First-principles data

formula, space group, functional, remark, result
CoPa2O6, "Pbcn, No. 60", r²SCAN+U, -, cell volume V (Z = 4) 449.3 Å³
LuSc2N3, "Immm, No. 71", MACE-MPA-0+D3(BJ) (machine-learned potential), -, unit cell volume 142.5 Å³; number of atoms in the cell 12
ordered Na0.5Li0.5Cl, "R-3m, No. 166", LAK, -, "conventional cell volume (hexagonal axes, 12 atoms) 229.4 Å³"
pyrochlore Y2Mn2O7, -, r2SCAN, -, cell volume V (Z = 8) 969.8 Å³
Ta4TiRu7, P3m1, PET-OMat-S (machine-learned potential), -, unit cell volume (Z = 1) 190.9 Å³
Ti6IrGa5, Immm, r2SCAN, -, volume of the unit cell 367.0 Å³; number of atoms in the cell 24; volume per atom 15.29 Å³
NaSr4SiS4, P-42m, r2SCAN, -, unit cell volume (Z = 4) 1081 Å³
L12 ScIn3, -, LDA, -, unit cell volume (Z = 1) 84.42 Å³
In3Ga2As2Sb3, "Cm, No. 8", PBEsol, -, unit cell volume 588.6 Å³; number of atoms in the cell 20
Ba3S4Br2, "C2/c, No. 15", r²SCAN+rVV10, -, cell volume V (36 atoms) 1113 Å³
Sr2YCoO5, P21, r²SCAN+U, -, cell volume 239.8 Å³; number of formula units Z 2; volume per atom 13.32 Å³
Ti2V4In3C3, "C2/c, No. 15", r2SCAN, -, unit-cell volume (Z = 4) 664.3 Å³
PtCuAl, "P3m1, No. 156", EAM (force field), doubtful: it relaxed to a cell whose proportions differ from the given one's by over 8%, unit cell volume (Z = 1) 41.96 Å³
MgSc2Al, Fm-3m, AM05, -, unit cell volume (16 atoms) 328.1 Å³
NaZnSb, "P4/nmm, No. 129", PET-OMat-S (machine-learned potential), -, volume of the unit cell 151.0 Å³; number of formula units Z 2; volume per atom 25.17 Å³
sulvanite Cu3NbSe4, -, r²SCAN+rVV10, -, unit cell volume 176.7 Å³; number of atoms in the cell 8; volume per atom 22.09 Å³
Gd2SbO2, "I4/mmm, No. 139", HSE06, -, unit cell volume 203.2 Å³; number of formula units Z 2
Y2AgSn, "Fm-3m, No. 225", PBEsol, -, unit cell volume 387.9 Å³; number of atoms in the cell 16; volume per atom 24.24 Å³
Ru2Ni3PtAl6, Cm, PBEsol, -, volume of the unit cell (Z = 2) 304.1 Å³
CoPtNi6, "Fm-3m, No. 225", PET-OMat-S (machine-learned potential), -, volume of the unit cell (Z = 4) 368.4 Å³
rutile PtO2, P42/mnm, r²SCAN+rVV10, -, conventional cell volume 64.80 Å³; number of atoms in the cell 6
HfTa2WC4, Cm, vdW-DF2, -, cell volume 190.9 Å³; number of atoms in the cell 16
Pd2AgS, "P2_1/c, No. 14", r2SCAN, -, conventional cell volume 263.0 Å³; number of atoms in the cell 16
Cs2Pt5GaP2, "P4/mmm, No. 123", r²SCAN+rVV10, -, unit-cell volume (Z = 1) 250.7 Å³; volume per atom 25.07 Å³